First-principles data

- Pm-3m TbHg(100) on Pnma CsPbBr3(010): r2SCAN+rVV10 (remark: this method failed a lab check: work of separation) work of separation 1.92 J/m2
- monoclinic Nd2MnGaO6 (P21/c, No. 14): r²SCAN V/N 11.8 Å³/atom
- orthorhombic RbBi3S5 (Pnma, No. 62), evaluated at temperature T = 300 K: r2SCAN+rVV10 median phonon mean free path for heat conduction 8.5 nm, median speed of heat-carrying phonons 1.2 km s⁻¹, median lifetime of heat-carrying phonons 7.2 ps
- tetragonal ordered BaIn0.5Ga3.5 (P-4m2, No. 115), neutral Ba vacancy defect, 30-atom simulation cell: HSE DOS within ~0.4 eV of E_F 0.264 states/eV per atom
- rhombohedral Mg4AgAu2 (R-3m, No. 166): r²SCAN shear modulus 34.5 GPa, Young's modulus E 89.1 GPa, lateral contraction ratio ν 0.29, density ρ 7.39 g/cc, bulk modulus B 71.4 GPa, universal anisotropy index A^U 0.12
- tetragonal MnHf4N5 (I4/m, No. 87): r²SCAN absolute value of eQV_zz/h at the hafnium nucleus 246 MHz, Hf NQR frequency ν_NQR (highest line) 51.9 MHz
- Ti6CoGa2 (P-62m): GGA-PBEsol elastic tensor component C33 205.9 GPa, elastic tensor component C44 68.82 GPa, Poisson's ratio (Hill) 0.291
- triclinic AsO2 (P-1, No. 2): r2SCAN+rVV10 hole DOS mass m_dh 3.9 m_e, effective valence band density of states (300 K) 2e+20 cm⁻³, VB1–VB2 splitting 0.29 eV